crystal  symmetry  method  density of states at the Fermi level [per eV per atom]
BaNi2P4  Fddd, no. 70  DFT (r2SCAN)  0.37
Ba3PdIn3  C2/m  DFT (r2SCAN)  0.75
ScZr5Ru4  P4/mmm, no. 123  DFT (r2SCAN)  0.45
MoPt3Zn2  P4/mmm, no. 123  DFT (r2SCAN)  0.45
Ag2Au2Zn5  C2/m  DFT (r2SCAN)  0.24
CoNi2CuN  P4/mmm, no. 123  DFT (r2SCAN)  0.57
TaMnAl  R-3m, no. 166  DFT (r2SCAN)  0.54
Co5RuAl6  Cmmm, no. 65  DFT (r2SCAN)  0.21
La4CuN  Pmmn  DFT (r2SCAN)  0.88
Rb3LiSc2Cl9  P-3m1, no. 164  r2SCAN+rVV10  0.29
Pd3Ag4Au  Immm  DFT (r2SCAN)  0.30
LaPd2Al4Si  P4/nmm, no. 129  DFT (r2SCAN)  0.38
Ac2MnScO6  P4/mmm, no. 123  r2SCAN+U  0.056
TaFeRuZn  F-43m  DFT (r2SCAN)  0.33
CaC  C2/m  r2SCAN+rVV10  0.49
NbCoRu2  Amm2, no. 38  DFT (r2SCAN)  1.12
InGa3Sn3  P63/m, no. 176  DFT (r2SCAN)  0.48
AgGa3  Pmm2  DFT (r2SCAN)  0.28
Hf10Ga6N  P-31m, no. 162  DFT (r2SCAN)  0.77
Zr2BiTe  P21/c  r2SCAN+rVV10  0.62
La5IrSn2  Pbam, no. 55  DFT (r2SCAN)  0.88
Au2Al2Sn  P63/mmc, no. 194  DFT (r2SCAN)  0.25
Cu6FeGeSe8  F-43m  DFT (r2SCAN)  0.65
MgMnPd14  P4/mmm, no. 123  DFT (r2SCAN)  1.01